Computed values

Q: What does AM05 give for A15 Ti3Ir?
A: The magnetic moment is 0.00 μB/atom.

Task: estimate the DFT-r2SCAN result for Sc2Sn5 (space group No. 59).
Answer: energy width ΔE of the hyperbolic window 0.00 eV and mean ε2 over 800–2500 nm (interband only, no Drude term) 54

Q: What does r2SCAN+U give for V2P3O10 (space group No. 11)?
A: The shear modulus μ is 60 GPa and the modulus of elasticity is 154 GPa.

Q: What does DFT-r2SCAN give for SrCuPu2N4 (space group No. 63)?
A: The unsigned on-site spin magnetic moment (Cu, w/ SOC) is 0.16 Bohr magnetons, the unsigned on-site spin magnetic moment (Pu, w/ SOC) is 3.23 Bohr magnetons, the unsigned on-site spin magnetic moment (N, w/ SOC) is 0.20 Bohr magnetons and the net spin moment μS from a spin-orbit calculation is 6.70 μB per formula unit.

Task: estimate the DFT-PBEsol result for Ga3SeP2 (space group Immm).
Answer: theoretical density 5.555 g/cm3, mean nearest-neighbour distance 2.536 angstrom, a-axis length 3.665 angstrom, length of lattice vector b 5.155 angstrom, lattice parameter c 11.08 angstrom and mean Ga-site bond distance (CN = 6) 2.596 angstrom

Q: What does r2SCAN+rVV10 give for Y4As3 (space group No. 166)?
A: The avg. Bader vol. (Y) is 21.4 Å^3 and the avg. Bader vol. (As) is 33.7 Å^3.

Q: What does r2SCAN+rVV10 give for Y2PtSb (space group No. 38)?
A: The shortest Y–Pt bond length is 2.83 angstrom and the shortest Pt–Sb bond length is 2.91 angstrom.

Q: What does r2SCAN+SOC give for a freestanding sheet of TaMo2S6?
A: The work function is 5.98 eV.

Q: What does DFT-r2SCAN give for La3Pt2Ga3 (space group Cmcm)?
A: The density of states at the Fermi level is 0.66 per eV per atom.

Q: What does r2SCAN+SOC give for electrons in TaMoN (space group P4/nmm) (remark: The undoped crystal's own electrons and holes change the coefficient by 10 μV/K or more up to 10²¹ per cm³ at 300 K, up to 10²¹ at 600 K and up to 10²¹ at 900 K, and the second set's often at heavier doping and lower temperature too. Those values, of which some even have their sign reversed, hang on the overlap, and on giving electrons and holes the same relaxation time. r2SCAN can close a real gap. HSE06 gives these bands no gap)?
A: The thermoelectric power (TEP) at 900 K with doping of 1e+18 per cubic centimetre is 7 μV K⁻¹, the thermoelectric power (TEP) at 900 K with doping of 1e+19 per cubic centimetre is 7 μV K⁻¹, the thermoelectric power (TEP) at 900 K with doping of 1e+20 per cubic centimetre is 7 μV K⁻¹ and the thermoelectric power (TEP) at 900 K with doping of 1e+21 per cubic centimetre is 10 μV K⁻¹.

Q: What does DFT-r2SCAN give for EuBi3V4O16 (space group P-4m2)?
A: The local magnetic moment on Eu is 5.95 Bohr magnetons.

Q: What does DFT-r2SCAN give for Sr3RuFe2O9 (space group No. 123)?
A: The ΔEf is -2.24 eV per atom.